| Formula | Space group | Functional | Remark | Result |
|---|---|---|---|---|
| PbVO₃Cl | Pnma, No. 62 | RPBE | it relaxed far from the starting structure | unit-cell volume (Z = 4) 552.2 Å³ |
| PtPd₃GeSi₃ | Pm, No. 6 | r2SCAN+rVV10 | - | unit-cell volume 120.5 Å³; number of atoms in the cell 8 |
| Ba₂Mg₄Se₅S | C2, No. 5 | DFT (PBEsol) | - | unit-cell volume 604.9 Å³; number of formula units Z 2 |
| wurtzite cadmium telluride | P6₃mc, No. 186 | DFT (PBEsol) | - | unit-cell volume (4 atoms) 135.7 Å³ |
| SrCa2Sb2 | P-3m1 | r2SCAN meta-GGA | - | unit-cell volume 182.5 Å³; number of atoms in the cell 5; volume per atom 36.50 Å³ |
| BaCu₂As₂ | P3̄m1, No. 164 | r2SCAN meta-GGA | - | unit-cell volume (Z = 1) 110.6 Å³ |
| Cd₂SSe | P3m1, No. 156 | PET-OMat-S (machine-learned potential) | - | unit-cell volume (4 atoms) 112.0 Å³ |
| C₅N₄ | R3c, No. 161 | HSE06+D3 | - | unit-cell volume (hexagonal axes) 811.3 Å³; number of atoms in the cell 54 |